First-principles data

r2SCAN meta-GGA gives the 193Ir Mössbauer parameters of Fe₃Ni₂Ir₄ (C2/m) an average isomer shift relative to Ir metal of 0.61 mm/s.

r2SCAN meta-GGA predicts that the 193Ir Mössbauer spectrum of MnIr3Zn2 (Cmmm) has an average isomer shift relative to Ir metal of -0.59 mm/s.

r2SCAN meta-GGA predicts that the 193Ir Mössbauer parameters of Sc₄MgIr₃ (R3̄m) has an average isomer shift relative to Ir metal of 1.50 mm/s.

r2SCAN meta-GGA predicts that the 193Ir Mössbauer spectrum of La2TiIr4Si3 (P-4m2) has an average isomer shift relative to Ir metal of 0.83 mm/s.